{"compound": "CeMgNi4", "space_group": "F-43m", "method": "DFT (r2SCAN)", "computed E_g after H filling [eV]": 0.00}
{"compound": "Ni6Be3Si2", "space_group": "R-3m", "system": "element: H", "method": "DFT (r2SCAN)", "computed E_g after H filling [eV]": 0.00}